Computed values

Task: estimate the r2SCAN meta-GGA result for BiSc8S4 (I4/m).
Answer: cell volume per atom 21 Å^3/atom